First-principles data

Sr$_{3}$SiN$_{3}$ (R$\bar{3}$) was studied in DFT-r2SCAN, where its conventional cell volume (hexagonal axes, Z = 6) equals 765.4 Å³. Ca$_{7}$Pd$_{8}$SnTe$_{8}$O$_{48}$ (P$\bar{3}$) was studied in r2SCANh, where its conventional cell volume equals 926.6 Å³ and its number of formula units Z equals 1. K$_{3}$Pa$_{2}$PuTe$_{6}$ (C2/m) was studied in r2SCAN+rVV10, where its conventional cell volume equals 862.8 Å³ and its number of atoms in the cell equals 24. Within r2SCAN+D3(BJ), HgGaF4 (P-1) is found to have a conventional cell volume (12 atoms) of 169.5 Å³. Within r2SCAN+U, GdTiO$_{3}$ (Pnma) is found to have a conventional cell volume of 237.2 Å³ and a number of formula units Z of 4. CaCuIn$_{2}$ (Cmcm) was studied in DFT-HSE06, where its conventional cell volume equals 361.5 Å³ and its number of formula units Z equals 4. Rh2CuAl (P4/mmm) was studied in DFT-PBEsol, where its conventional cell volume (4 atoms) equals 51.21 Å³. Within DFT-r2SCAN, Mg4S2SeTe (C2/m) is found to have a conventional cell volume of 327.5 Å³, a number of formula units Z of 2 and a volume per atom of 20.47 Å³. Within r2SCAN+U, Mn$_{3}$Ti$_{3}$O$_{8}$ (C2/m) is found to have a conventional cell volume of 325.4 Å³ and a number of formula units Z of 2. Within BEEF-vdW, PbZnTe2 (P4/mmm) is found to have a conventional cell volume (8 atoms) of 235.2 Å³ and a volume per atom of 29.40 Å³. Within DFT-r2SCAN, CsScF₄ (Cmcm) is found to have a conventional cell volume of 465.4 Å³ and a number of atoms in the cell of 24. La$_{3}$Pt$_{3}$InSn$_{2}$ (Amm2) was studied in DFT-r2SCAN, where its conventional cell volume (Z = 2) equals 429.9 Å³. Within vdW-DF, Li$_{2}$HfBr$_{6}$ (P$\bar{3}$1m) is found to have a conventional cell volume of 263.5 Å³ and a number of atoms in the cell of 9. Within PBEsol+D3, K$_{6}$Au$_{4}$BrCl (I4/mmm) is found to have a conventional cell volume of 635.0 Å³ and a number of atoms in the cell of 24. BaSr$_{5}$SSe$_{3}$Te$_{2}$ (Cm) was studied in DFT-r2SCAN, where its conventional cell volume (24 atoms) equals 803.0 Å³. Cr$_{2}$GeC MAX phase was studied in DFT-r2SCAN, where its conventional cell volume equals 95.36 Å³ and its number of formula units Z equals 2.